Computed values

compound, space group, functional, result
RbPu(CO3)2, C2/c, DFT (r2SCAN), energy above hull 0.0 meV/atom; cohesive energy 5.83 eV/atom; density 5.15 g/cm³; formation energy with spin-orbit coupling -2.194 eV/atom
PbCuMn2Cl8, Cmmm, r2SCAN+U+rVV10, energy above hull 76 meV/atom; density 3.78 g/cm³; formation energy with spin-orbit coupling -1.245 eV/atom
WTeO6, P21/c, DFT (r2SCAN), energy above hull 25 meV/atom; cohesive energy 5.01 eV/atom; density 6.86 g/cm³; formation energy with spin-orbit coupling -1.580 eV/atom
cesium scandium gallium sulfide (Cs2ScGaS4), "Fddd, #70", r2SCAN+rVV10, energy above hull 86 meV/atom; cohesive energy 4.20 eV/atom; density 3.31 g/cm³